Computed values

Crystal	Symmetry	Theory	Result
Ba2AuO2F	R-3m	DFT (PBEsol)	cell volume V (hexagonal axes, Z = 3) 393.8 Å³
Nb2Fe2In	P4/mbm	r2SCAN meta-GGA	unit-cell volume 154.1 Å³; number of formula units Z 2
HfZrTiN3	C2/c	DFT (PBEsol)	unit cell volume 262.0 Å³; number of atoms in the cell 24
rutile (TiO2)	-	DFT (PBE)	unit cell volume 64.15 Å³; number of atoms in the cell 6
ordered Mg0.5Cd0.5Te	I-42d	MACE-MPA-0 (machine-learned potential)	volume of the unit cell 570.8 Å³; number of atoms in the cell 16
AgLu2CuSe4	P3m1	HSE06 hybrid DFT	volume of the conventional unit cell 194.3 Å³; number of atoms in the cell 8
Cd2Zn3O5	R3m	DFT (PBEsol)	unit cell volume (hexagonal axes) 400.3 Å³; number of formula units Z 3; volume per atom 13.34 Å³
La2PtLi	Pmc2_1	r2SCAN meta-GGA	conventional cell volume 212.7 Å³; number of formula units Z 2
CsY2F7	Cmmm	DFT-LDA	unit cell volume 330.1 Å³; number of formula units Z 2
NaSb	P2_1/c	r2SCAN meta-GGA	conventional cell volume 477.3 Å³; number of atoms in the cell 16; volume per atom 29.83 Å³
Co3Si	Pm-3m	HSE06 hybrid DFT	unit cell volume (Z = 1) 46.19 Å³
Pd3Au2Sb2	C2/m	r2SCAN meta-GGA	volume of the unit cell (14 atoms) 255.1 Å³